Simulation summary

Calculations on IRu2Y2 in R-3m with r²SCAN (remark: the magnetic order is undecided) yield a net magnetic moment per formula unit of 1.19 μB. With GGA-PBEsol, we obtain for vanadium dioxide(R) a magnetic moment per formula unit of 0.99 μB. With GGA-PBE, we obtain for Pt2Sr2Yb in P-3m1 a total spin moment per formula unit of 0.00 μB. Calculations on Ag2AsS3 in Cm with r²SCAN yield a total magnetic moment of 0.00 μB/formula unit. Calculations on CuEuFSe in P4/nmm with r²SCAN yield a magnetic moment of 7.00 μB/formula unit. Calculations on MnPt8 in Immm with r²SCAN yield a net magnetic moment of 0.00 μB per formula unit. Calculations on Ag8La2O11Sn2 in P1 with r²SCAN+rVV10 yield a magnetic moment of 0.00 μB/formula unit. With r²SCAN, we obtain for rutile titanium dioxide in P4_2/mnm a total spin moment of 0.00 μB per formula unit. With r²SCAN, we obtain for AcO3Rh in Pnma a magnetic moment of 0.00 μB per formula unit. With r²SCAN, we obtain for lithium hexafluoroaluminate in C2/m a net magnetic moment of 0.00 μB per formula unit. Calculations on antimony selenide in Pnma with HSE06+D3 yield a magnetic moment of 0.00 μB per formula unit. Calculations on Ge7HgIn16S32 in C2/m with r²SCANh yield a magnetic moment of 0.00 μB per formula unit. Calculations on CoFeP in Pnma with GGA-PBEsol yield a magnetic moment per formula unit of 2.00 μB. With r²SCAN, we obtain for N4Ti3W in I-43m a total spin moment per formula unit of 0.00 μB. Calculations on BaPdRhZn3 in P-6m2 with r²SCAN yield a net magnetic moment per formula unit of 0.00 μB. With HSE, we obtain for C2CdMgN4 in R-3m a magnetic moment of 0.00 μB per formula unit. With HSEsol, we obtain for As3Cd3CsK2 in P-62m a net magnetic moment of 0.00 μB per formula unit. Calculations on LaF3 in P63/m with r²SCAN yield a magnetic moment of 0.00 μB per formula unit. Calculations on AcAu2 in P6/mmm with GGA-PBE yield a net moment of 0.00 μB per formula unit. Calculations on manganese bismuth in P6_3/mmc with LDA yield a total spin moment per formula unit of 3.08 μB. With r²SCAN, we obtain for Sr2BN2Cl in Pnma a net magnetic moment per formula unit of 0.00 μB. With HSE, we obtain for Al2Co6IrNi3 in P3m1 (remark: another spin order may be lower) a net moment of 13.84 μB per formula unit. With r²SCAN+rVV10, we obtain for AgCrCs2I6 in P-3m1 a net moment of 0.00 μB per formula unit. With RPBE, we obtain for Co2FeSi in Fm-3m a net moment of 5.61 μB/formula unit.